Calculated properties

SrYCuTe3 (space group Pnma) by r²SCAN+rVV10 shifted to the HSE06 gap => refractive index at 589 nm (along a) 3.28, refractive index at 589 nm (along b) 3.24, refractive index at 589 nm (along c) 3.28